Crystal  Space group  Functional  Plasma frequency [eV]  Rms Fermi velocity [×10⁵ m/s]  Resistivity times mean free path [×10⁻¹⁶ Ω m²]  Lowest plasma frequency [eV]  Highest plasma frequency [eV]  Resistivity times mean free path along best axis [×10⁻¹⁶ Ω m²]
orthorhombic LaWC2  Pnma, No. 62  DFT (r2SCAN)  2.79  4.04  27.8  2.41  3.02  22.8
trigonal Sr2AgAuBi2  P3m1, No. 156  r2SCAN+rVV10  0.90  5.10  342  0.42  1.07  260